Calculated properties

Q: What does Eliashberg theory (on r2SCAN's linear response, with PBEsol's spin-orbit correction) give for Ge4LuZr [Amm2]?
A: The electronic heat capacity coefficient calculated with r2SCAN, after any correction for spin-orbit interaction is 5.02 mJ/(mol K²), the superconducting transition temperature from anisotropic Eliashberg theory in r2SCAN, including any correction for spin-orbit coupling is 0.1 K, the electron-phonon coupling parameter λel-ph is 0.36, the Tc (isotropic Migdal–Eliashberg) is 0.1 K, the clean-limit London penetration depth (r2SCAN, with any spin-orbit correction) is 55 nm and the coherence length ξ of the defect-free superconductor from r2SCAN, with any correction for spin-orbit interaction is 6049 nm.

Q: What does r2SCAN+D3(BJ) give for CuOY3 [P4/mbm]?
A: The V/N is 20.1 Å3/atom.

Task: estimate the rVV10 result for AgIn2SbTe2 [I-4m2].
Answer: V/N 35.9 Å3/atom

Q: What does r2SCAN+D3(BJ)-ATM give for BaIO6Rh [P312]?
A: The lowest q = 0 optical phonon frequency ν_opt (minus sign if imaginary) is 95.11 cm^-1, the ⟨ε∞⟩ is 4.322, the static refractive index n(0) averaged over directions is 2.079 and the linear birefringence (e-ray index minus o-ray index) is -0.429.

Task: estimate the r2SCAN with HSE06 band edges result for the interface between HfNi2Ga and AlGaN2(0001) (remark: this method failed its lab check).
Answer: electron injection barrier 1.17 eV and hole injection barrier 3.01 eV

Task: estimate the r2SCAN+rVV10 result for Ni5Ta [C2/m].
Answer: formation energy per atom -0.20 eV/atom

Task: estimate the HSE06 result for H migration by the interstitial mechanism in HfO2 (polar orthorhombic, charge +1) (remark: this method missed its lab check).
Answer: energy barrier to migration along [0 0 1] 0.83 eV

Task: estimate the r2SCAN result for Nb2Os [P-3m1].
Answer: lowest q = 0 optical phonon frequency ν_opt (minus sign if imaginary) 140.6 cm^-1

Q: What does r2SCAN with HSE06 band edges give for gadolinium at the aluminum position in AlN (aluminium nitride)?
A: The non-4f unpaired-electron count for net charge +1 is 1 and the non-4f unpaired-electron count for net charge 0 is 0.00.

Task: estimate the HSE06 result for Cl6NiPt [P-31c].
Answer: calculated electronic band gap 3.29 eV

Task: estimate the r2SCAN+rVV10 result for BiLa4STe2 [P2/m].
Answer: K0 62 GPa

Task: estimate the r2SCAN result for Ta2MnCoIr2Zn2 [P-4m2].
Answer: D(EF) 0.30 per eV per atom

Task: estimate the r2SCAN result for In2IrMg6 [Immm].
Answer: CIELAB lightness L* 83, CIELAB a* (+ red, − green) -1, CIELAB b* -3 and C*ab 3

Task: estimate the PBEsol result for Sb4Ta3 [I4/mmm] (lattice fixed to that of Zr3Sb4).
Answer: DOS within ~0.2 eV of EF 0.548 states/eV per atom

Q: What does r2SCAN give for AlCu3 [R-3m]?
A: The electric field gradient Vzz at Cu is 3.00 ×10²¹ V/m², the copper electric field gradient (EFG) asymmetry parameter is 0.53, the size of the Cu NMR quadrupolar coupling CQ is 16.0 MHz, the highest Cu NQR frequency is 8.35 MHz, the electric field gradient Vzz at Al is 0.26 ×10²¹ V/m² and the aluminum electric field gradient (EFG) asymmetry parameter is 0.00.

Task: estimate the r2SCAN result for AsCu2Pd3 [Cmmm].
Answer: Pd 4d projected DOS at the Fermi level (states/eV per Pd atom) 0.34, Cu 3d projected DOS at the Fermi level (states/eV per Cu atom) 0.14, As 4s projected DOS at the Fermi level (states/eV per As atom) 0.10 and As 4p projected DOS at the Fermi level (states/eV per As atom) 0.61